Formula, System, Method, "α²F-weighted log-average phonon energy from r2SCAN, including any correction for SOC [meV]", "Intrinsic London penetration depth from r²SCAN, with any correction for spin-orbit coupling [nm]", "Intrinsic coherence length ξ_0 (r²SCAN, SOC-corrected where applicable) [nm]", "Electron–phonon coupling constant times mean square phonon energy (r2SCAN, including any spin–orbit correction) [meV²]"
fluorite-type cobalt disilicide, spin-orbit: if heavy, DFT-r2SCAN, 27.4, 36, 1995, 438